Calculated properties

| Crystal | Symmetry | Functional | Cohesive energy with spin-orbit coupling [eV/atom] |
|---|---|---|---|
| cubic Rb2NaIrO6 | Fm-3m | DFT-r2SCAN | 3.73 |
| weberite-type La3TaO7 | Cmcm | DFT-r2SCAN | 7.18 |